| crystal | symmetry | theory | remark | magnetic moment per formula unit [μB] |
|---|---|---|---|---|
| cubic BaSnO3 | Pm-3m | r2SCANh | - | 0.00 |
| tetragonal BaWO4 | - | r2SCAN+rVV10 | - | 0.00 |
| Nb4NiGa | P4/mcc | r2SCAN | - | 0.00 |
| ThB4 | P4/mbm | PBE | - | 0.00 |
| AlSi6 | Imma, No. 74 | r2SCAN | - | 0.00 |
| monoclinic CoGeO3 | - | r2SCAN+rVV10 | - | 0.00 |
| Ni2TeS2 | P3, No. 143 | r2SCAN+rVV10 | - | 0.07 |
| WS3 | P21/m, No. 11 | r2SCAN+rVV10 | - | 0.00 |
| MgMnSi | P4/nmm, No. 129 | MVS | other calculations of this phase find no net moment | 2.81 |
| CsIn2As2 | I4/mmm, No. 139 | PBE | - | 0.00 |
| LiGaGe2O6 | C2/c, No. 15 | r2SCAN+U | - | 0.00 |
| C6H10Br4FeN2 | P21/m, No. 11 | r2SCAN+rVV10 | - | 0.00 |
| LiClO4 | I-4, No. 82 | HSE06 | - | 0.00 |
| Li2Y2USe6 | C2/m, No. 12 | r2SCAN+rVV10 | - | 0.00 |
| Zr6Rh7Al16 | Fm-3m, No. 225 | r2SCAN | - | 2.44 |
| HgI2 | Cmc21 | HSE06+D3 | - | 0.00 |